Crystal  Space group  Theory  Result
CdCl2-type cadmium bromide  -  r²SCAN+rVV10  average Cd vibrational frequency ω_av 95 1/cm; average Br vibrational frequency ω_av 108 1/cm
tetragonal strontium manganese titanium oxide (Sr₃MnTiO₇)  I4mm, no. 107  r²SCAN+U  average Sr vibrational frequency ω_av 143 1/cm; average Mn vibrational frequency ω_av 307 1/cm; average Ti vibrational frequency ω_av 321 1/cm; average O vibrational frequency ω_av 387 1/cm
trigonal NiGeSbO₆  P-31c, no. 163  r²SCAN+U  average Ni vibrational frequency ω_av 200 1/cm; average Ge vibrational frequency ω_av 254 1/cm; average Sb vibrational frequency ω_av 216 1/cm; average O vibrational frequency ω_av 466 1/cm
hexagonal tantalum sulfide (Ta₂S₃)  P6₃22, no. 182  r2SCAN  average Ta vibrational frequency ω_av 151 1/cm; average S vibrational frequency ω_av 323 1/cm
monoclinic BaMg₂Si₂O₇  C2/c, no. 15  r2SCAN  average Ba vibrational frequency ω_av 91 1/cm; average Mg vibrational frequency ω_av 342 1/cm; average Si vibrational frequency ω_av 592 1/cm; average O vibrational frequency ω_av 487 1/cm
Na5UO6  C2/m  r2SCAN  average Na vibrational frequency ω_av 201 1/cm; average U vibrational frequency ω_av 164 1/cm; average O vibrational frequency ω_av 346 1/cm
rhombohedral Ti₅CN₄  R-3m, no. 166  r2SCAN  average Ti vibrational frequency ω_av 263 1/cm; average C vibrational frequency ω_av 627 1/cm; average N vibrational frequency ω_av 525 1/cm
CaIn2SnO6  R3  r2SCAN  average Ca vibrational frequency ω_av 241 1/cm; average In vibrational frequency ω_av 170 1/cm; average Sn vibrational frequency ω_av 209 1/cm; average O vibrational frequency ω_av 426 1/cm
SrAl2Si2O8  P-3c1  r2SCAN  average Sr vibrational frequency ω_av 118 1/cm; average Al vibrational frequency ω_av 492 1/cm; average Si vibrational frequency ω_av 604 1/cm; average O vibrational frequency ω_av 512 1/cm
jarosite-type RbFe₃(SeO₄)₂(OH)₆  -  r²SCAN+U  average Rb vibrational frequency ω_av 103 1/cm; average Fe vibrational frequency ω_av 245 1/cm; average H vibrational frequency ω_av 1656 1/cm; average Se vibrational frequency ω_av 336 1/cm; average O vibrational frequency ω_av 436 1/cm
monoclinic SrSbF₅  P2₁/c, no. 14  r2SCAN  average Sr vibrational frequency ω_av 135 1/cm; average Sb vibrational frequency ω_av 158 1/cm; average F vibrational frequency ω_av 260 1/cm
monoclinic calcium scandium telluride (CaSc₂Te₄)  P2/m, no. 10  r²SCAN+rVV10  average Ca vibrational frequency ω_av 163 1/cm; average Sc vibrational frequency ω_av 181 1/cm; average Te vibrational frequency ω_av 99 1/cm
Hg2CdSe3  Cc  r²SCAN+rVV10  mean phonon frequency 108 1/cm; Debye temperature Θ_D based on the mean phonon frequency ⟨ω⟩ 208 K; width of the largest phonon bandgap 22 1/cm; zero-point energy 20.1 meV per atom; specific heat c_v at 298 K 0.193 J/(g K)
tetragonal hafnium palladium gallium antimonide (Hf₂Pd₂GaSb)  I-42d, no. 122  r2SCAN  average Hf vibrational frequency ω_av 122 1/cm; average Pd vibrational frequency ω_av 158 1/cm; average Ga vibrational frequency ω_av 159 1/cm; average Sb vibrational frequency ω_av 148 1/cm